Calculated properties

## CuGaMoO₅ [Pbcn]
DFT (r2SCAN) results
magnetic moment per formula unit: 0.00 μB

## MoTeSe [P21/m]
r2SCAN+D4 results
magnetic moment per formula unit: 0.00 μB

## ZrTeS [P21/m]
r2SCAN+rVV10 results
net moment: 0.00 μB per formula unit

## NiTe₃Th [Cmcm]
DFT (r2SCAN) results
magnetic moment: 0.00 μB/formula unit